Calculated properties

Task: estimate the r2SCAN+rVV10 result for PbZn<sub>11</sub>P<sub>4</sub>I<sub>12</sub> (space group No. 6).
Answer: net magnetic moment 0.00 μB per formula unit

Task: estimate the DFT (r2SCAN) result for CsCr5S8 (space group C2/m).
Answer: net magnetic moment 0.00 μB per formula unit

Task: estimate the HISS result for Mn2FeCoAl8 (space group I4/mmm) (remark: another spin order may be lower).
Answer: net magnetic moment 3.93 μB per formula unit

Task: estimate the DFT (r2SCAN) result for CaHfO<sub>3</sub> (space group No. 148).
Answer: net magnetic moment 0.00 μB per formula unit

Q: What does DFT (r2SCAN) give for Sc<sub>5</sub>MnPt<sub>6</sub> (space group No. 71)?
A: The net magnetic moment is 0.00 μB per formula unit.

Q: What does r2SCAN+U give for Sc<sub>4</sub>GeTe<sub>4</sub> (space group No. 12)?
A: The net magnetic moment is 0.00 μB per formula unit.

Q: What does DFT (r2SCAN) give for ScLaTiAlO<sub>6</sub> (space group No. 146) (remark: another spin order may be lower)?
A: The net magnetic moment is 1.0 μB per formula unit.

Task: estimate the r2SCANh result for Ba<sub>2</sub>TiPoO<sub>6</sub> (space group No. 148).
Answer: net magnetic moment 0.00 μB per formula unit

Q: What does r2SCAN+rVV10 give for In<sub>5</sub>N<sub>3</sub> (space group No. 156)?
A: The net magnetic moment is 0.00 μB per formula unit.

Q: What does DFT-PBEsol give for Fe<sub>3</sub>RuPtNi (space group No. 99) (remark: not the ground state)?
A: The net magnetic moment is 9.28 μB per formula unit.

Q: What does DFT (r2SCAN) give for Rb10Cd2O7 (space group R-3)?
A: The net magnetic moment is 0.00 μB per formula unit.

Task: estimate the optB86b-vdW result for BiTe2S (space group Cmcm).
Answer: net magnetic moment 0.00 μB per formula unit

Task: estimate the DFT (r2SCAN) result for Zr<sub>5</sub>Au<sub>3</sub> (space group No. 123) (remark: the magnetic order is undecided).
Answer: net magnetic moment 0.00 μB per formula unit

Q: What does rev-vdW-DF2 give for VMoO<sub>5</sub> (space group No. 85) (remark: in its own antiferromagnetic order)?
A: The net magnetic moment is 0.00 μB per formula unit.

Q: What does DFT (LDA) give for Hf<sub>2</sub>TaTiO<sub>8</sub> (space group No. 21) (remark: another spin order may be lower)?
A: The net magnetic moment is 0.72 μB per formula unit.

Task: estimate the DFT (r2SCAN) result for YFe6Zn6 (space group Immm).
Answer: net magnetic moment 0.00 μB per formula unit

Task: estimate the TPSS result for AgIr (space group P4/mmm) (remark: another spin order may be lower).
Answer: net magnetic moment 0.72 μB per formula unit

Q: What does revTPSS give for Heusler Ni<sub>2</sub>NbAl?
A: The net magnetic moment is 0.00 μB per formula unit.

Task: estimate the DFT (r2SCAN) result for alpha-NaFeO2 (space group R-3m) (remark: not the ground state).
Answer: net magnetic moment 5.0 μB per formula unit

Task: estimate the optB86b-vdW result for Pb<sub>3</sub>IF<sub>5</sub> (space group No. 38).
Answer: net magnetic moment 0.00 μB per formula unit

Task: estimate the DFT (LDA) result for PtNi3 (space group P2/m).
Answer: net magnetic moment 1.95 μB per formula unit

Q: What does r2SCAN+rVV10 give for Cs6Mg5RuBr18 (space group P-31m)?
A: The net magnetic moment is 0.00 μB per formula unit.

Q: What does r2SCAN+rVV10 give for Gd<sub>2</sub>PoS<sub>2</sub> (space group No. 164)?
A: The net magnetic moment is 0.00 μB per formula unit.

Task: estimate the DFT (r2SCAN) result for Co<sub>2</sub>MnSe<sub>3</sub> (space group No. 119).
Answer: net magnetic moment 0.00 μB per formula unit